Simulation summary

HfCoZnAl [F-43m, no. 216] by r2SCAN => volume of the conventional unit cell (16 atoms) 233.8 Å³
TeSO6 [P-1, no. 2] by r2SCAN+D4 => volume of the conventional unit cell (16 atoms) 203.5 Å³
SrTa4O11 [P6322, no. 182] by PBEsol => volume of the conventional unit cell (32 atoms) 417.4 Å³
SrHg2Ga2 [P4/nmm, no. 129] by PBEsol => volume of the conventional unit cell 232.3 Å³, number of formula units Z 2
Pd3AuSb [C2/c, no. 15] by r2SCAN => volume of the conventional unit cell (20 atoms) 334.4 Å³
Ba2CuB2O6 [R-3m] by r2SCAN => volume of the conventional unit cell (hexagonal axes, Z = 3) 409.6 Å³
Ti3Rh12Sn [P4/mmm, no. 123] by r2SCAN => volume of the conventional unit cell (Z = 1) 227.8 Å³
Sr2RuTaO6 [C2/m, no. 12] by r2SCAN => volume of the conventional unit cell (Z = 2) 251.6 Å³
Sc2ZrS4 [Cmmm, no. 65] by HSE06 => volume of the conventional unit cell (Z = 2) 274.2 Å³, volume per atom 19.58 Å³
YFeGe [P4/nmm] by MS0 => volume of the conventional unit cell 109.0 Å³, number of atoms in the cell 6, volume per atom 18.16 Å³
KBe4As3 [P4/mmm, no. 123] by PET-OMAD-S (machine-learned potential) => volume of the conventional unit cell 135.1 Å³, number of formula units Z 1, volume per atom 16.89 Å³
Ru12AlGa2 [I4/m, no. 87] by r2SCAN => volume of the conventional unit cell 411.1 Å³, number of atoms in the cell 30, volume per atom 13.70 Å³